Simulation summary

tetragonal BaSrTiO₄ in No. 107 | r2SCAN (remark: without LO-TO splitting) | highest zone-center phonon frequency 551 cm-1
monoclinic Li₄RhHfO₆ in No. 5 | r2SCAN | magnetisation 0.10 T
Te2O3F2 in P-1, +2.4% uniaxial strain along [100] | rev-vdW-DF2 | volume 14.4 Å³/atom
rhombohedral Sc₃MgCu₄ in No. 166 | r2SCAN | density 5.19 g/cm³ | energy above competing phases 8 meV/atom | cohesive energy 3.90 eV/atom | states at Fermi level 0.53 per eV per atom
orthorhombic C₇H₆NNaO₃S₂ (011) in No. 19, H-terminated, with O (out of NaCHO₂N), CH, O, S (out of CS), half a plane of C₂H₄, C (out of CS), C₂HO, NaCHON (out of NaCHO₂N), C and C₂H₂S beneath | r²SCAN+rVV10 | surface energy 0.22 J/m2
trigonal NaFeAlH₆ (0001) in No. 149, spin-unpolarized | r2SCAN | surface energy 0.47 J/m2
tetragonal Ta₂VCo₉ in No. 123 | r2SCAN | nearest neighbours (Co–Co) 2.46 Å | nearest neighbours (V–Co) 2.46 Å | nearest neighbours (Ta–Co) 2.54 Å
monoclinic Fe₂Co₅NiPd₄ in No. 8 | EAM (force field) | bulk modulus 171 GPa
tetragonal Sc₂MgIr₄In in No. 123 | PBEsol+SOC | electron phonon coupling lambda 0.14 | three lowest branches share of lambda 24 % | superconducting temperature 0.00 K | superconducting temperature anisotropic 0.00 K | Sommerfeld coefficient with phonon enhancement 6.8 mJ/(K² mol of formula units) | states of both spins at Fermi level 0.32 per eV per atom
baddeleyite-type HfO₂, La(Hf) center | the study of a defect (r²SCAN, along one configuration coordinate) | width of the defect's emission band at half its height, at 300 K 0.69 eV | defect's Huang-Rhys factor 22.7
Ni₂GaO₂(BO₃) ludwigite, neutral V(O) center, μ_O at the O-rich limit | r²SCAN+U | formation energy 4.83 eV
Tl3YI6 in C2 | HSE06 | calculated least direct gap 3.48 eV | calculated band gap with spin-orbit coupling 2.88 eV | calculated least direct gap with spin-orbit coupling 3.07 eV
orthorhombic ordered GeSe₀.₅S₁.₅ in No. 26 | LAK (remark: doubtful: so small a gap may close between the k-points) | median energy of the optical transitions 3.889 eV
triclinic C₁₂H₁₀Eu₂O₁₆ in No. 2 | r²SCAN+rVV10 | elastic constant (C24) 28.5 GPa | elastic constant (C25) -0.8 GPa | elastic constant (C26) 18.6 GPa | elastic constant (C34) -7.8 GPa | elastic constant (C35) -17.3 GPa | elastic constant (C36) 7.8 GPa
orthorhombic CaMnO₃ in No. 62, ion: H, by: interstitial, directions: 1 | r²SCAN (on a learned potential's structures, which DFT didn't relax again where its forces were small, with any size correction from that potential's own relaxations) | migration barrier for interstitial H along the easiest path 0.43 eV
hexagonal Y₃MnInS₇ in No. 173, for T = 600 K | r2SCAN | lattice thermal conductivity (a) 0.68 W/(m K) | lattice thermal conductivity (b) 0.68 W/(m K) | lattice thermal conductivity (c) 0.92 W/(m K)
Sr3BiN in Pm-3m, La on Sr's site | HSE06 | transition level above valence band (+1/0) 0.92 eV | transition level below conduction band (+1/0) 0.00 eV
LiCaYBr6 in P-31c, La on Ca's site | r²SCAN+rVV10 with HSE06 band edges (remark: further charges may be stable) | unpaired electrons (charge +1) 0.00 | unpaired electrons (charge 0) 1
InGa2Se4 in P-42m | r²SCAN+rVV10 | unscreened plasma energy of free electrons 3.34 eV | lowest plasmon 1.31 eV | width of clear window above plasmon 0.14 eV | sunlight absorbed by an opaque piece 68 % | daylight through a 10 nm film 91 % | width of hyperbolic range 0.00 eV
monoclinic Li₅BrO₆ in No. 12 | r2SCAN | energy above hull 0.0 meV/atom | cohesive energy 3.51 eV/atom | density 3.46 g/cm³
tetragonal Mg₂WCu₃ in No. 123 | PBEsol (remark: without LO-TO splitting) | highest zone-center phonon frequency 264 cm-1
monoclinic CaNi₃(P₂O₇)₂ in No. 14 | r²SCAN+U | rms displacement at 298 K (P, a) 0.063 Å | rms displacement at 298 K (P, b) 0.066 Å | rms displacement at 298 K (P, c) 0.061 Å | rms displacement at 298 K (O, a) 0.084 Å | rms displacement at 298 K (O, b) 0.083 Å | rms displacement at 298 K (O, c) 0.085 Å
tetragonal ordered InAs₀.₂₅P₀.₇₅ (110) in No. 121 | r²SCAN+rVV10 | surface energy 0.81 J/m2
tetragonal Al₂MoO₆ (101) in No. 136, O-terminated, with Al, O, O and Mo beneath, from the bulk band edges | r2SCAN | surface ionization energy 6.89 eV